First-principles data

SbB5N6 in P-6m2, #187 by PBE+D3(BJ) => volume of the conventional unit cell 132.1 Å³, number of atoms in the cell 12, volume per atom 11.01 Å³
In5P2As3 in I-4m2, #119 by MACE-MPA-0 (machine-learned potential) => unit cell volume (20 atoms) 568.7 Å³
Mg2NiAg3 in R-3m by r²SCAN => cell volume (hexagonal axes, Z = 3) 316.1 Å³
LiAuAl2S4 in I-4 by vdW-DF-cx => unit cell volume (Z = 2) 327.2 Å³, volume per atom 20.45 Å³
Ba8Sb5S in I-4, #82 by r2SCAN+rVV10 => unit cell volume 1100 Å³, number of atoms in the cell 28
AgAl in P42/mmc, #131 by PET-OMAD-S (machine-learned potential) => unit cell volume 129.0 Å³, number of formula units Z 4
NaP3O8 in C2/m, #12 by r²SCAN => volume of the conventional unit cell 262.1 Å³, number of formula units Z 2, volume per atom 10.92 Å³
C18H8N4O2 in C2/m, #12 by vdW-DF3-opt2 => cell volume V (Z = 2) 599.4 Å³, volume per atom 9.366 Å³
Cu6ZnGa in P-6m2, #187 by GGA-PBEsol => unit cell volume 96.04 Å³, number of formula units Z 1
MnFe in P4/mmm, #123 by PET-OMat-S (machine-learned potential) => conventional cell volume (Z = 1) 22.29 Å³
Na2Hg2CTe in P-6m2, #187 by DFT-LDA => volume of the conventional unit cell (6 atoms) 136.2 Å³, volume per atom 22.71 Å³
Cd3Hg3S3Te2Se in P31m by Stillinger-Weber (force field) => volume of the conventional unit cell 337.8 Å³, number of formula units Z 1
cubic NO2 in Im-3 by MACE-MPA-0+D3(BJ) (machine-learned potential) => unit cell volume (Z = 12) 521.6 Å³, volume per atom 14.49 Å³
GaAlP2 in P-4m2 by GGA-PBEsol => unit-cell volume 81.16 Å³, number of atoms in the cell 4
SrCaRu2Si2 in P4mm by vdW-DF3-opt2 => cell volume (6 atoms) 126.1 Å³, volume per atom 21.02 Å³
InW2O2F6 in Cm, #8 by r2SCAN+U => unit cell volume 332.6 Å³, number of atoms in the cell 22